Simulation summary

1. ZrGeSb in Pnma, #62: r2SCAN total magnetic moment 0.00 μB/formula unit
2. SnI2 in R-3m, #166: rev-vdW-DF2 total magnetic moment 0.00 μB/formula unit
3. Pd3Cu in I4/mmm: OFR2 total magnetic moment 0.00 μB/formula unit
4. Pd5Au5In2 in C2/m: r2SCAN total magnetic moment 0.00 μB/formula unit
5. CrZnAl2 in I4/mmm, #139: r2SCAN total magnetic moment 0.00 μB/formula unit
6. Na4Fe2Mo3O14 in R3m, #160: r2SCAN+U total magnetic moment 0.00 μB/formula unit
7. fluorite UO2: r2SCAN+U total magnetic moment 0.00 μB/formula unit
8. NdCuAg in C2/m: r2SCAN (remark: 4f moments left out) total magnetic moment 0.00 μB/formula unit
9. Ag2Cu4O4(SeO3) in P-1, #2: r2SCAN+rVV10 total magnetic moment 0.00 μB/formula unit
10. Co3Sn2 in Pnma: r2SCAN total magnetic moment 4.17 μB/formula unit
11. RhTa2F12·2H2O in P-1, #2: r2SCAN+rVV10 total magnetic moment 0.00 μB/formula unit
12. Lu2Se3 in C2/m, #12: r2SCAN+D4 total magnetic moment 0.00 μB/formula unit
13. LaCdPO in R-3m, #166: HSE06 total magnetic moment 0.00 μB/formula unit
14. tetragonal CaSiO3 perovskite in I4/mcm, #140: r2SCAN total magnetic moment 0.00 μB/formula unit
15. HfNi12Ga3 in Im-3m, #229: r2SCAN total magnetic moment 2.47 μB/formula unit
16. ScIr2Al2 in P4/mbm, #127: r2SCAN total magnetic moment 0.29 μB/formula unit
17. Ba2Au2Ge in Immm, #71: r2SCAN total magnetic moment 0.00 μB/formula unit
18. RhAuAl3 in P3m1, #156: r2SCAN total magnetic moment 0.00 μB/formula unit
19. PbSe in P4/nmm, #129: PBE total magnetic moment 0.00 μB/formula unit
20. MnCoNi2 in Pmmm, #47: PBEsol (remark: not the ground state) total magnetic moment 5.39 μB/formula unit
21. TiSnS3 in Pnma, #62: rev-vdW-DF2 total magnetic moment 0.00 μB/formula unit
22. full-Heusler Co2TiGa: HSE06+D3 (remark: in its own antiferromagnetic order) total magnetic moment 0.00 μB/formula unit
23. Zr5Fe4Zn in P4/mmm, #123: r2SCAN total magnetic moment 0.00 μB/formula unit
24. CoIr2Pd2 in R-3m, #166: r2SCAN total magnetic moment 0.00 μB/formula unit